Simulation summary

Q: What does HSE06+D3 give for SrCaBr4 (P2/m)?
A: The volume of the conventional unit cell is 215.7 Å³, the number of atoms in the cell is 6 and the volume per atom is 35.95 Å³.